## HfHg2 [Fd-3m]
PET-OMat-S (machine-learned potential) results
unit cell volume (24 atoms): 523.5 Å³

## Sr2BiCl [#166]
PET-OMat-S (machine-learned potential) results
unit cell volume (hexagonal axes): 439.6 Å³
number of atoms in the cell: 12

## W2V2S5Te3 [Pm]
SCAN+rVV10 results
unit cell volume: 248.7 Å³
number of formula units Z: 1

## Cu7Ag [#123]
r2SCAN meta-GGA results
unit cell volume (Z = 1): 97.60 Å³

## orthorhombic PdGe
AM05 results
cell volume V (Z = 4): 127.4 Å³

## Ba4CeRh3O12 [#12]
r2SCAN meta-GGA results
cell volume: 582.8 Å³
number of atoms in the cell: 40

## TlNbOBr4 [#5]
rev-vdW-DF2 results
conventional cell volume (Z = 2): 385.0 Å³

## La4ReI5 [#12]
r2SCAN meta-GGA results
conventional cell volume: 810.6 Å³
number of formula units Z: 2

## BaSrZn2Si2 [#187]
PET-OMAD-S (machine-learned potential) results
unit-cell volume: 587.0 Å³
number of formula units Z: 4

## K2Pd3Se4 [#70]
r2SCAN+rVV10 results
unit-cell volume: 1787 Å³
number of atoms in the cell: 72

## BiRuO3 [R3c]
MACE-MPA-0 (machine-learned potential) results
volume of the unit cell (hexagonal axes): 383.5 Å³
number of atoms in the cell: 30

## Na3Li3Cr2F12 [Ia-3d]
r2SCAN+U results
unit cell volume: 1835 Å³
number of formula units Z: 8

## RhNi3Cu3Al [#160]
r2SCAN meta-GGA results
volume of the conventional unit cell (hexagonal axes): 279.2 Å³
number of atoms in the cell: 24

## TiV2W3N6 [#44]
GGA-PBE results
unit cell volume: 231.9 Å³
number of atoms in the cell: 24
volume per atom: 9.664 Å³

## LiCaCuAl [#216]
GGA-PBEsol results
volume of the unit cell (16 atoms): 281.9 Å³
volume per atom: 17.62 Å³

## K2ThIBr5 [#8]
HSE06+D3(BJ) results
volume of the conventional unit cell: 702.1 Å³
number of atoms in the cell: 18